DFT results

At the r²SCAN level, BiBaRb in P4/nmm, #129 shows a unit cell volume of 321.4 Å³, a number of atoms in the cell of 6 and a volume per atom of 53.57 Å³.
At the r²SCAN level, Al₄SiO₈ in C2/m, #12 shows a unit-cell volume of 247.0 Å³ and a number of atoms in the cell of 26.
According to r²SCAN, ZnCo₃Ca₂ in R-3m, #166 has a volume of the unit cell (hexagonal axes) of 298.4 Å³ and a number of atoms in the cell of 18.
According to GGA-PBEsol, LaPd2Sn2 in C2/m has a unit cell volume (10 atoms) of 225.0 Å³.